DFT results

formula	space group	case	functional	remark	result
Ba₂ThPuO₆	C2/m	-	r2SCAN+U	-	formation energy relative to the convex hull 10 meV/atom; mass density 7.99 g cm⁻³
Na2Mn(CO3)(SO4)	P21/m	-	r2SCAN+U	-	formation energy relative to the convex hull 56 meV/atom; mass density 2.66 g cm⁻³
YRu₂GeSi	I4mm	+2% isotropic strain within the (001) plane	PET-OMat-S (machine-learned potential)	-	atomic volume 18 Å^3/atom
Mn2Au5	C2/m	-	r2SCAN	-	product of resistivity and electron mean free path along the least favourable axis 20.4 ×10⁻¹⁶ Ω m²
YPd2In2	P4/nmm	-	r2SCAN	-	5p orbital population per In atom (occupied states) 2.2; mean energy of the filled indium 5p states measured from the Fermi level -2.86 eV
hafnium/a-Al₂O₃	-	-	r2SCAN with HSE06 band edges	a learned potential made the glass; doubtful	barrier height ΦBp 4.83 eV
Mn(HSO₄)₂·H₂O	P2₁/c	-	r2SCAN+U+rVV10	-	effective hole mass for density of states calculations 12 m₀; valence band effective density of states Nv at 300 K 1e+21 cm⁻³; energy separation to the next valence band of the same spin 0.00 eV
DyCuSn	P63mc	-	PBEsol	doubtful	density of states N(E) averaged over approximately EF ± 0.2 eV 2.628 states/eV per atom
Pd8Au2S	P-1	-	r2SCAN	-	E_f -0.1 eV/atom
ZnTiF6	R-3	interstitial F	r2SCAN with HSE06 band edges	-	zero-phonon line for electron capture in charge state 0 4.18 eV; relaxation energy for electron capture in charge state 0 2.51 eV; mean energy of the phonons coupled to electron capture by a center of charge 0 61 meV; lower bound on the Huang–Rhys factor S for electron capture in charge state 0 40.8; classical barrier for nonradiative electron capture in the 0 charge state 0.28 eV; emission peak energy for radiative electron capture in charge state 0 1.67 eV
LiAuTe	P6₃mc	-	PET-MAD-S 1.6 (machine-learned potential)	-	bulk elastic modulus 53 GPa
MnCo₆Al₅	Cmmm	-	r2SCAN	-	average vacancy-set energy 1.55 eV
Ti₂RhPdGa₂	P6̄m2	-	r2SCAN	-	E_f -0.7 eV/atom
NaTa₂Te₄	C2/m	-	r2SCAN+rVV10	-	average Bader volume of Na 10.1 Å^3; average Bader volume of Ta 16.0 Å^3; average Bader volume of Te 36.4 Å^3
ZnFeInO₄	P2₁/c	-	r2SCAN+U	-	largest atom-resolved magnetic moment 3.83 μ_B; FM stabilisation energy against the most favourable competing order -120 meV per magnetic atom
Y₂Rh₅Zn₂Sn	P4/mbm	-	r2SCAN	-	free-carrier plasma frequency 3.92 eV; root-mean-square Fermi velocity 4.52 ×10⁵ m/s; electrical resistivity times electron MFP 15.2 ×10⁻¹⁶ Ω m²; lowest Drude plasma frequency 2.91 eV; maximum plasma frequency 5.39 eV; best-axis ρλ 8.49 ×10⁻¹⁶ Ω m²